- Y₃Si₆N₁₁ (P4bm), Cu interstitial (Cuᵢ): r²SCAN, against HSE06's band edges donor energy level below the bottom of the conduction band 0.76 eV, acceptor CTL w.r.t. VBM 3.55 eV, deepest defect level measured from the nearest band edge 0.86 eV
- GaI (Cmcm), H interstitial (Hᵢ): r²SCAN, against HSE06's band edges (remark: relaxed again to a volume 13% larger than its try's) donor energy level below the bottom of the conduction band 0.80 eV, acceptor CTL w.r.t. VBM 1.48 eV, deepest defect level measured from the nearest band edge 0.80 eV, defect formation energy of interstitial hydrogen in the +1 charge state for E_F at the top of the valence band -0.06 eV
- BaTeS₃ (Pnma), Zn on the Te site (Zn_Te): r²SCAN+rVV10, against HSE06's band edges donor energy level below the bottom of the conduction band 2.07 eV, acceptor CTL w.r.t. VBM 1.36 eV
- SrCa₂O₃ (P-3m1), Ni interstitial (Niᵢ): r²SCAN, against HSE06's band edges donor energy level below the bottom of the conduction band 1.11 eV, deepest defect level measured from the nearest band edge 2.33 eV
- ferroelectric orthorhombic HfO₂, H interstitial (Hᵢ): r²SCAN, against HSE06's band edges donor energy level below the bottom of the conduction band 2.18 eV, deepest defect level measured from the nearest band edge 2.18 eV, acceptor CTL w.r.t. VBM 3.90 eV, E_f(H_i⁺) at the VBM referenced to H₂(g) -1.76 eV
- ZrO₂ (Pca2₁), Zn interstitial (Znᵢ): r²SCAN, against HSE06's band edges donor energy level below the bottom of the conduction band 1.38 eV, acceptor CTL w.r.t. VBM 4.76 eV, deepest defect level measured from the nearest band edge 1.38 eV
- ZrSnO₄ (Cmmm), N interstitial (Nᵢ): r²SCAN, against HSE06's band edges donor energy level below the bottom of the conduction band 2.12 eV, acceptor CTL w.r.t. VBM 2.07 eV, deepest defect level measured from the nearest band edge 1.83 eV
- La₃GaO₆ (Cmc2₁), Ar interstitial (Arᵢ): r²SCAN, against HSE06's band edges donor energy level below the bottom of the conduction band 4.17 eV, acceptor CTL w.r.t. VBM 4.40 eV, deepest defect level measured from the nearest band edge 1.31 eV
- C6H12O (Pc), Mg on C's site: r²SCAN+rVV10, against HSE06's band edges donor energy level below the bottom of the conduction band 4.77 eV, acceptor CTL w.r.t. VBM 6.49 eV, deepest defect level measured from the nearest band edge 2.39 eV
- Lu₃TaO₇ (C222₁), missing O atom (v_O): r²SCAN, against HSE06's band edges donor energy level below the bottom of the conduction band 1.37 eV, deepest defect level measured from the nearest band edge 1.37 eV
- AgHgSI (P212121), interstitial H: r²SCAN+rVV10, against HSE06's band edges donor energy level below the bottom of the conduction band 1.25 eV, acceptor CTL w.r.t. VBM 1.50 eV, deepest defect level measured from the nearest band edge 1.22 eV